Computed values

Within HSE06+D3(BJ), C8H12 (space group C2/c, No. 15) is found to have an electron effective mass of 2.91 m₀.
La2Pd5Au12 (space group R-3m) was studied in r2SCAN, where its density of states at the Fermi level with spin-orbit coupling equals 0.35 per eV per atom.
Within HSE06, the In 3d5/2 core level of barium indate (space group Ima2, No. 46) is found to have a core-electron binding energy (CEBE) measured from the VB top of 440.12 eV.
Ti2ZrBa3O9 (space group P-3m1, No. 164) was studied in r2SCAN (remark: has imaginary modes; without LO-TO splitting), where its highest phonon wavenumber at q = 0 (without LO–TO splitting) equals 771 cm⁻¹.
Within BEEF-vdW, CoRuCaO6 (space group P-31m, No. 162) (remark: doubtful: it includes the strain energy of another functional's geometry) is found to have a formation enthalpy of -1.36 eV/atom.
Within r2SCAN, PdCu4Au (space group F-43m) is found to have a bulk modulus B of 162 GPa.
ZnCuLa2 (space group P4/mmm, No. 123) was studied in r2SCAN, where its Im ε_inter at ħω = 0.5 eV equals 57, its Im ε_inter at ħω = 0.75 eV equals 34, its Im ε_inter at ħω = 1 eV equals 25, its Im ε_inter at ħω = 1.25 eV equals 24, its Im ε_inter at ħω = 1.5 eV equals 23 and its Im ε_inter at ħω = 2 eV equals 20.
AgPbSBr (space group P4/nmm) was studied in PBEsol, where its electronic DOS in a window of about ±0.2 eV centered on the Fermi energy equals 0.151 states/eV per atom.